{"compound": "CaZn3Al2", "space_group": "Cmcm, no. 63", "method": "r²SCAN", "Ca-site V_zz [×10²¹ V/m²]": -0.95, "EFG asymmetry parameter η at the Ca site": 0.82, "magnitude of C_Q(Ca) [MHz]": 0.938, "highest zero-field quadrupole resonance frequency of the Ca nuclei [MHz]": 0.186, "Al-site V_zz [×10²¹ V/m²]": 1.22, "EFG asymmetry parameter η at the Al site": 0.53}